[r²SCAN] Nb2Ni3Ga (P63/mmc): real dielectric function ε1(633 nm) = -1.8, ε″(633 nm) = 30
[r²SCAN] AgPd9Sb2 (P4/mmm, #123): unscreened Drude ħω_p = 2.88 eV, unscreened plasma energy (minimum over polarisation directions) = 2.61 eV, −Re(ε)/Im(ε) at a wavelength of 633 nm = 0.32, opaque-surface solar absorptance α_sol = 34 %, fraction of daylight transmitted by a 10-nm-thick film = 18 %, bandwidth of hyperbolic dispersion = 0.00 eV